DFT results

With r²SCAN with spin–orbit coupling, we obtain for CrRh4CuAl2 (P4/mmm) a Rh orbital magnetic moment (spin quantization axis along a) of 0.003 μ_B and an orbital moment μ_L of Rh for spins parallel to the c axis of 0.002 μ_B.

With r²SCAN+rVV10, we obtain for Cs2MgTiS4 (Fddd) a heat of formation of -1.62 eV atom⁻¹.

With r²SCAN+U, we obtain for Ge7V3O20 (Cmmm) a maximum magnetic moment on an individual atom of 0.82 μ_B, a saturation magnetization of 0.00 T and an E(lowest non-FM order) − E(FM) of -8 meV per magnetic atom.

Calculations on Ba3Zn2Ga4 (C2/m) with r²SCAN yield an elastic tensor component C46 of -6.1 GPa.

Calculations on Ti6CS2 (C2/m) with r²SCAN yield an unscreened Drude plasma energy of 2.79 eV, a lowest bare plasma energy over all polarisations of 2.27 eV, an energy of the lowest-lying plasmon of 20.87 eV, a solar absorptance α_s (opaque) of 43 %, a T_vis of a 10 nm film of 24 % and a width of the hyperbolic region of 0.00 eV.

With r²SCAN+rVV10, we obtain for Y5SnSe4 (I4/m) an elastic tensor component C16 of 27.3 GPa.

With r²SCAN+rVV10, we obtain for C3H14F2N2O13S2U2 (P21) an energy above hull (E_hull) of 74 meV atom⁻¹, a cohesive energy E_c of 4.65 eV atom⁻¹, a ρ_calc of 3.71 g/cm3 and a SOC-corrected formation energy of -1.428 eV atom⁻¹.

Calculations on MgLiVO4 (Cmcm) (P = 2.5 GPa) with PET-OMAD-S+D3(BJ) (machine-learned potential) yield a lowest zone-center optical phonon frequency (negative if imaginary) of 103.8 cm^-1.

Calculations on CaMg2Sb2 (P-3m1) (at 300 K) with r²SCAN+rVV10 yield a phonon frequency below which 50% of the heat is carried for a grain size of 100 nm of 64 cm^-1 and a phonon frequency below which 90% of the heat is carried for a grain size of 100 nm of 110 cm^-1.

With r²SCAN, we obtain for ScAgZnSn (Pmmm) (remark: metallic, and in good metals electrons carry most of the heat) a bulk/shear modulus ratio of 2.05, a compressional wave velocity of 4.33 km/s, a shear wave velocity of 2.35 km/s, a Debye sound velocity v_D of 2.63 km/s, a Debye temperature of 292 K and a minimal lattice thermal conductivity (k_min) of 0.70 W/(m K).

Calculations on hydrogen at an interstitial site in InAsSe3 (Cmc21) (at the defect's most favorable μ limit) with r²SCAN+rVV10 with HSE06 band edges yield an energy of defect formation with the Fermi level at the gap centre of 1.23 eV.

Calculations on Fe on Ga's site in Ga2GeSe (I-42d) (in the growth that favours it most) with r²SCAN with HSE06 band edges (remark: further charges may be stable) yield an energy of defect formation with the Fermi level at the gap centre of 1.92 eV.

With r²SCAN+rVV10 shifted to the HSE06 gap, we obtain for CsRb4I5 (R-3m) a lowest photon energy with direct absorption coefficient α_dir ≥ 1 μm⁻¹ of 4.94 eV, a calculated onset energy in excess of the band gap E_g of 0.02 eV, a lowest photon energy with direct absorption coefficient α_dir ≥ 10 μm⁻¹ of 5.62 eV, a direct-transition absorption coefficient α(589 nm) of 0.00 per μm and a η_max of an ideal 0.5 μm thick solar cell (direct transitions only) of 0.0 %.

Calculations on LaNi3Rh2 (Cmmm) with r²SCAN yield a Rh 4d orbital occupancy per atom of 8.3 and a centroid of the occupied Rh 4d PDOS (E_F = 0) of -2.54 eV.

Calculations on hydrogen at an interstitial site in AgIn3P2Se2 (P-4m2) with r²SCAN+rVV10 with HSE06 band edges yield a transition level ε(+/0) measured from the VBM of 0.93 eV and a donor ionization energy (+/0) of 0.01 eV.

With r²SCAN+rVV10, we obtain for Ni3GeS5 (Pbca) a volume per atom of 16.2 Å³/atom.

With r²SCAN+rVV10, we obtain for SrHfTe3 (C2/m) a phonon free energy F_ph(50 K) of 17 meV atom⁻¹, a phonon free energy F_ph(100 K) of 10 meV atom⁻¹, a phonon free energy F_ph(200 K) of -20 meV atom⁻¹, a phonon free energy F_ph(298 K) of -62 meV atom⁻¹, a phonon free energy F_ph(600 K) of -235 meV atom⁻¹ and a phonon free energy F_ph(1000 K) of -525 meV atom⁻¹.

Calculations on a neutral titanium interstitial in Ti4C2AsSe (P-6m2) (32-site supercell) with r²SCAN yield an average DOS within approximately ±0.4 eV of the Fermi level of 0.372 states/eV per atom.

Calculations on CrTiVS4 (Cm) with r²SCAN yield an energy above hull (E_hull) of 32 meV atom⁻¹, a cohesive energy E_c of 4.85 eV atom⁻¹ and a ρ_calc of 3.88 g/cm3.

With r²SCAN, we obtain for Au4SnSb3 (Imm2) a spectral reflectance R(λ) at 450 nm of 65 %, a spectral reflectance R(λ) at 550 nm of 71 %, a spectral reflectance R(λ) at 633 nm of 73 % and a spectral reflectance R(λ) at 650 nm of 73 %.

Calculations on Sc2PtGa3 (Fmmm) with r²SCAN yield a Ga 4p orbital occupancy per atom of 2.4 and a centroid of the occupied Ga 4p PDOS (E_F = 0) of -3.41 eV.

Calculations on MgSb4Te7 (P-3m1) with r²SCAN+rVV10 yield a one-dimensional r.m.s. amplitude of vibration of magnesium atoms at 0 K of 0.066 Å, a one-dimensional r.m.s. amplitude of vibration of antimony atoms at 0 K of 0.044 Å and a one-dimensional r.m.s. amplitude of vibration of tellurium atoms at 0 K of 0.041 Å.

With HSE, we obtain for Ir6Zn3ZrAl2 (Immm) (+1.5% (100) biaxial strain) a volume per atom of 14.4 Å³/atom.

With r²SCAN, we obtain for YScPt4Si2 (Amm2) an average Bader volume per Y atom of 13.3 Å3, an average Bader volume per Sc atom of 10.6 Å3, an average Bader volume per Pt atom of 21.7 Å3 and an average Bader volume per Si atom of 11.0 Å3.